First-principles data

crystal; symmetry; theory; plasma frequency [eV]; rms Fermi velocity [×10⁵ m/s]; resistivity times mean free path [×10⁻¹⁶ Ω m²]; lowest plasma frequency [eV]; highest plasma frequency [eV]; resistivity times mean free path along best axis [×10⁻¹⁶ Ω m²]
HfZrBiAs; P-6m2, #187; r²SCAN; 2.29; 4.15; 43.0; 2.00; 2.42; 38.3